First-principles data

## Pd4NiO5 (space group Ama2)
r2SCAN+U results
unit cell volume (40 atoms): 486.8 Å³

## Lu5Pb3Ge (space group Cmc21)
r2SCAN results
unit cell volume: 950.0 Å³
number of formula units Z: 4

## Al3Au2Ti3 (space group Pmmm)
r2SCAN results
unit cell volume (Z = 1): 128.5 Å³

## Ga2RuV5 (space group P-4m2)
PBEsol results
unit cell volume (Z = 1): 104.6 Å³

## Mo2V (space group Cmcm)
r2SCAN results
unit cell volume: 177.5 Å³
number of atoms in the cell: 12

## Sn3TiS4Se4 (space group P-3m1)
vdW-DF results
unit cell volume: 321.4 Å³
number of formula units Z: 1

## SnSmF7 (space group P21/c)
r2SCAN results
unit cell volume (Z = 4): 547.6 Å³
volume per atom: 15.21 Å³

## Zn4PtSr (space group P-6m2)
TM results
unit cell volume: 107.2 Å³
number of atoms in the cell: 6